Calculated properties

With r2SCAN+rVV10, we obtain for KLi2AsBr6 (#148) a distance to the next valence band of 0.40 eV.
Calculations on La8MgCu2 (#12) with r2SCAN meta-GGA yield a plasma frequency of 2.72 eV, a rms Fermi velocity of 3.03 ×10⁵ m/s, a resistivity times mean free path of 21.2 ×10⁻¹⁶ Ω m², a lowest plasma frequency of 2.40 eV, a highest plasma frequency of 2.98 eV and a resistivity times mean free path along best axis of 17.2 ×10⁻¹⁶ Ω m².
With r2SCAN+rVV10, we obtain for SiSe (Cmc21) a bulk over shear modulus of 1.45, a longitudinal sound speed of 3.98 km/s, a transverse sound speed of 2.39 km/s, a mean sound speed of 2.64 km/s, a Debye temperature of 271 K and a minimum lattice thermal conductivity of 0.58 W/(m K).
With r2SCAN+rVV10, we obtain for Si2H6Se (#96) an energy above hull of 0.0 meV/atom, a cohesive energy of 3.02 eV/atom and a density of 1.85 g/cm³.